Computed values

Ru4ZnSi3 (Im-3m)
functional: r²SCAN
volume of the unit cell (Z = 2): 200.2 Å³

Zn2Cd3HgO6 (P1)
functional: MACE-MPA-0+D3(BJ) (machine-learned potential)
volume of the conventional unit cell (12 atoms): 181.7 Å³

Co3Se4 (C2/m)
functional: r²SCAN
unit-cell volume: 236.3 Å³
number of formula units Z: 2

TiNb2AlC2 (P63/mmc)
functional: PET-OMAD-S (machine-learned potential)
volume of the unit cell: 154.5 Å³
number of atoms in the cell: 12
volume per atom: 12.87 Å³

HfTi4N5 (I4/m)
functional: GFN1-xTB (tight binding)
volume of the unit cell: 186.5 Å³
number of formula units Z: 2

Cs2CdGe3S8 (P212121)
functional: r2SCAN+D3
unit-cell volume: 1581 Å³
number of atoms in the cell: 56

W3Mo2Cl15 (C2/m)
functional: r2SCAN+U+rVV10
unit cell volume: 1934 Å³
number of formula units Z: 4

Ge5Si7 (P3m1)
functional: GGA-PBE
conventional cell volume: 261.8 Å³
number of atoms in the cell: 12